Calculated properties

tetragonal NbAs (001)/tetragonal BaNb7O9 (001) by r2SCAN+rVV10 => minimum interfacial distance 2.19 Å, work function difference (film minus the substrate) 1.36 eV
I4/mmm SnF4(001) on F-43m GaAs(100) by r2SCAN+rVV10 => minimum interfacial distance 1.91 Å, dipole-induced potential shift at the interface 1.72 eV
Im-3m Mo(110) on R-3m RbNdO2(10-14), fit 2 by r2SCAN+rVV10 => minimum interfacial distance 1.98 Å, dipole-induced potential shift at the interface 3.84 eV
rhombohedral Ti5Al2C3 (0001)/monoclinic Cu2GeSe3 (010) by r2SCAN+rVV10 => minimum interfacial distance 2.48 Å, dipole-induced potential shift at the interface 0.20 eV
cubic V3Si (100)/PbFCl-type LaSF (001) by r2SCAN+rVV10 => minimum interfacial distance 2.37 Å, dipole-induced potential shift at the interface -0.37 eV
Cmcm YGe(001) on R-3m Sb2Te3(0001) by r2SCAN+rVV10 => minimum interfacial distance 2.70 Å, dipole-induced potential shift at the interface -0.959 eV
tetragonal MoSi2 (001)/tetragonal AgTaF6 (001) by r2SCAN+rVV10 => minimum interfacial distance 1.88 Å, dipole-induced potential shift at the interface 0.35 eV
bcc Cr (100)/stannite Cu2CdSnTe4 (001) by r2SCAN+rVV10 => minimum interfacial distance 2.52 Å, dipole-induced potential shift at the interface -0.696 eV
tetragonal NbP (001)/cubic Cu3NbS4 (100) by r2SCAN+rVV10 => minimum interfacial distance 2.29 Å
C2/m NbAs2(10-1) on P63/mmc BN(0001) by r2SCAN+rVV10 => minimum interfacial distance 3.31 Å, dipole-induced potential shift at the interface 0.36 eV
P63/mmc MoS2(0001) on R-3m B(10-11) by r2SCAN+rVV10 => minimum interfacial distance 1.93 Å, dipole-induced potential shift at the interface 0.0898 eV
β-W (111)/cubic ZrO2 (111) by r2SCAN+rVV10 => minimum interfacial distance 2.00 Å, dipole-induced potential shift at the interface 0.07 eV
I4/mcm Zr2Si(001) on P21/c NdPO4(001) by r2SCAN+rVV10 => minimum interfacial distance 2.21 Å, dipole-induced potential shift at the interface 0.74 eV
orthorhombic YGe (111)/rock-salt LiF (100) by r2SCAN+rVV10 => minimum interfacial distance 2.36 Å, dipole-induced potential shift at the interface 1.69 eV
hexagonal Nb2AlC (0001)/hexagonal MoTe2 (0001) by r2SCAN+rVV10 => minimum interfacial distance 2.85 Å, dipole-induced potential shift at the interface 0.52 eV
tetragonal WSi2 (110)/β-BaO2H2 (10-1) by r2SCAN+rVV10 => minimum interfacial distance 2.13 Å, dipole-induced potential shift at the interface 2.25 eV
1T'-MoTe2 (001)/orthorhombic AlGaN2 (010) [wurtzite (10-10)] by r2SCAN+rVV10 => minimum interfacial distance 3.07 Å, dipole-induced potential shift at the interface -0.284 eV
cubic LaZn (100)/tetragonal AgYTe2 (001) by r2SCAN+rVV10 => minimum interfacial distance 3.25 Å, dipole-induced potential shift at the interface -0.81 eV
cubic ZnGa2O4 (100)/tetragonal Cu2HgSiTe4 (001) by r2SCAN+rVV10 => minimum interfacial distance 1.89 Å, dipole-induced potential shift at the interface 1.19 eV
hexagonal Zn (0001)/hexagonal Na3Sb (0001) by r2SCAN+rVV10 => minimum interfacial distance 2.87 Å, dipole-induced potential shift at the interface 1.94 eV
tetragonal BaHI (001)/cubic Si (111) by r2SCAN+rVV10 => minimum interfacial distance 2.74 Å
L12 Ni3Si (100)/tetragonal BaSrTi2O6 (110) [perovskite (100)] by r2SCAN+rVV10 => minimum interfacial distance 1.90 Å, dipole-induced potential shift at the interface 0.60 eV
Fm-3m TbAs(100) on F-43m AlAs(110) by r2SCAN+rVV10 => minimum interfacial distance 2.52 Å, dipole-induced potential shift at the interface -0.30 eV
grossite CaAl4O7 (100)/tetragonal GeO2 (101) by r2SCAN+rVV10 => minimum interfacial distance 1.81 Å
hexagonal Mg (0001)/α-B6O (0001) by r2SCAN+rVV10 => minimum interfacial distance 2.30 Å, dipole-induced potential shift at the interface -0.83 eV
fcc Pt (110)/tetragonal InGaP2 (100) [zincblende (110)] by r2SCAN+rVV10 => minimum interfacial distance 2.30 Å, dipole-induced potential shift at the interface 0.477 eV
SiO2 (100) (P41212)/cubic Sc2O3 (110) by r2SCAN+rVV10 => minimum interfacial distance 1.63 Å
Pnma Co2Si(001) on R-3 MgPdF6(01-12) by r2SCAN+rVV10 => minimum interfacial distance 1.61 Å, dipole-induced potential shift at the interface -2.98 eV
monoclinic CoGe (001)/tetragonal ZrSiS (001) by r2SCAN+rVV10 => minimum interfacial distance 2.23 Å
sodalite-type Ca4Al6O13 (100)/cubic Si (100) by r2SCAN+rVV10 => minimum interfacial distance 1.67 Å, dipole-induced potential shift at the interface -2.96 eV
cubic CsPbCl3 (100)/orthorhombic SrBi2Ta2O9 (100) by r2SCAN+rVV10 => minimum interfacial distance 2.35 Å
Fm-3m LaSe(100) on P21/c Ag2SiS3(001) by r2SCAN+rVV10 => minimum interfacial distance 2.83 Å, dipole-induced potential shift at the interface -1.17 eV